Simulation summary

| Formula | Space group | System | Functional | Result |
|---|---|---|---|---|
| YCoGa3Ge | I4mm | - | DFT (r2SCAN) | calculated density 6.90 g/cc; atomization energy per atom 4.02 eV/atom; DOS at the Fermi level 0.25 per eV per atom |
| RbYCr₂O₆ | P4/mmm | spins alternating (001) planes | DFT (PBE) | calculated density 5.567 g/cc; mean NN distance 2.055 Å |